Simulation summary

With r2SCAN meta-GGA, we obtain for PdPtS4 (Fdd2, #43) an average distance from Pd to its 6 nearest neighbors of 2.524 angstrom.